{"compound": "SiN1.333 glass", "system": "arsenic at the nitrogen position", "method": "DFT-HSE06", "remark": "this method missed its lab check in oxides; a learned potential made the glass; only 3 of 6 sites gave a value", "standard deviation over sites of the vertical charge transition level above the VBM, charge 0 to +1 [eV]": 0.12}